* Ce2 O2 P1 (space group P-3m1): r²SCAN magnetization M 0.0 μ_B/atom
* Co1 F6 Mg1 Sn1 (space group P312): r2SCAN+U magnetization M 0.0 μ_B/atom
* Ca3 Ga3 O14 Sb1 Si2 (space group P321): r²SCAN electron density-of-states effective mass 0.46 m_e, conduction band effective density of states Nc at 300 K 7.9e+18 cm^-3, ΔE to next CB 2.42 eV, mh* 9.6 m_e, density of states effective mass of holes 18 m_e, valence band effective density of states Nv at 300 K 1.8e+21 cm^-3
* Sc9Co4Ga3 (space group P4/mmm): r²SCAN largest local moment 1.41 μ_B, μ_0M_s 0.00 T, Fermi-level spin polarization magnitude 0.00 %, E(lowest non-FM order) − E(FM) -8 meV per magnetic atom
* K1 O2 Pd1 Rb1 (space group C2/m): GGA-PBEsol ⟨ε∞⟩ 4.485, long-wavelength refractive index n∞ averaged over polarisation directions 2.118
* PbSe2O5 (space group P21/c), at 300 K: r²SCAN median phonon MFP for thermal transport 9.5 nm, median group velocity of heat-carrying phonons 1.5 km/s, median τph (heat carriers) 6.8 ps
* Sr3ReO6 (space group P21/c): r²SCAN average Sr Bader charge 1.61 e, average Re Bader charge 2.86 e, average O Bader charge -1.28 e
* Fe1 Hf2 Pt1 Sb2 (space group I-42d): r²SCAN √⟨u_c²⟩ of Sb at 298 K 0.062 angstrom, square root of the mean-square displacement (MSD) of Sb along an axis normal to c at 298 K 0.063 angstrom
* beta-HgO2: r2SCAN+rVV10 NN O–O separation 1.47 angstrom, Hg–O nearest-neighbor distance 2.09 angstrom
* Ca3 Ga2 Zn4 (space group C2/m): r²SCAN C_abs/V of a small sphere in water (400–700 nm) 32 μm²/μm³, C_abs/V of a small sphere in water (700–1350 nm) 3.9 μm²/μm³
* Hf2 Ni2 Sc1 (space group P4/mbm): r²SCAN color coordinate L* 79, a* (CIELAB colour) 0.00, b* value 8, CIELAB chroma 8
* orthorhombic InVO4: optB88-vdW (remark: doubtful: it includes the strain energy of another functional's geometry) formation energy from the elements -2.3 eV atom⁻¹